MgWCo4Ga2 [P4/mmm] by MACE-MPA-0 (machine-learned potential) → volume of the unit cell 101.5 Å³, number of formula units Z 1, volume per atom 12.69 Å³
Ca₂Cu₂PAs [P6̄m2, #187] by BEEF-vdW → volume of the unit cell 119.1 Å³, number of formula units Z 1, volume per atom 19.85 Å³
Cd6Se5S [P31m] by Stillinger-Weber (force field) → cell volume V (12 atoms) 326.2 Å³
Sc₅Ru₄Ga [P4/mmm, #123] by r2SCAN → volume of the conventional unit cell (10 atoms) 168.0 Å³
ZrSi3C2Ge2 [P3m1] by PBE → volume of the conventional unit cell 121.2 Å³, number of atoms in the cell 8
CdGaSbS [R3m, #160] by r2SCAN → cell volume V (hexagonal axes) 325.9 Å³, number of formula units Z 3, volume per atom 27.16 Å³
TaVNi [Amm2, #38] by r2SCAN → volume of the unit cell 329.8 Å³, number of atoms in the cell 24
CrPt₂Al [P4/mmm, #123] by PET-OMat-S (machine-learned potential) → unit cell volume 59.11 Å³, number of atoms in the cell 4, volume per atom 14.78 Å³
Tl3AsSe3 [R3m] by PBE+D3 → cell volume (hexagonal axes, Z = 3) 600.2 Å³
ordered Sr₀.₇₅Ca₀.₂₅Ge₂ [R32, #155] by r2SCAN → unit-cell volume (hexagonal axes, 36 atoms) 905.0 Å³
NbMoHfC [P6̄m2, #187] by SevenNet-0 (machine-learned potential) → volume of the conventional unit cell 125.6 Å³, number of atoms in the cell 8
CaZn₂Al₂ [P4/nmm, #129] by r2SCAN+SOC → unit-cell volume (10 atoms) 192.1 Å³
Lu₅Ir₂ [C2/c, #15] by PBEsol → cell volume V (Z = 4) 657.2 Å³
K₂SeBr₆ (potassium hexabromoselenate) [Fm3̄m, #225] by r2SCAN → unit cell volume (Z = 4) 1154 Å³, volume per atom 32.06 Å³
BaTi(PO₄)₂ [C2/c, #15] by r2SCAN → cell volume V (48 atoms) 667.2 Å³
NaZnGaF6 [Pc] by r2SCAN → unit cell volume 217.8 Å³, number of atoms in the cell 18
Sr3PbS4 [P4/mmm] by r2SCAN → conventional cell volume 219.3 Å³, number of formula units Z 1, volume per atom 27.41 Å³
ZnSiPAs [I2₁2₁2₁, #24] by PET-OMAD-S (machine-learned potential) → conventional cell volume 319.8 Å³, number of formula units Z 4
Ta₄BTe₈ [Pbam, #55] by r2SCAN+rVV10 → unit-cell volume 683.5 Å³, number of formula units Z 2
Tl₃ScF₆ [Fm3̄m, #225] by PBE → cell volume V (Z = 4) 819.9 Å³, volume per atom 20.50 Å³
C₁₄H₁₂N₂O₄ [P1̄, #2] by rVV10 → cell volume V 295.8 Å³, number of atoms in the cell 32, volume per atom 9.243 Å³
YGaN2 [Pna21] by HSEsol → volume of the unit cell 223.4 Å³, number of formula units Z 4
eta-carbide-type Hf₄Ni₂O by r2SCAN → cell volume V (Z = 16) 1747 Å³
WTi3CN [Amm2] by HSE06 → conventional cell volume 147.7 Å³, number of atoms in the cell 12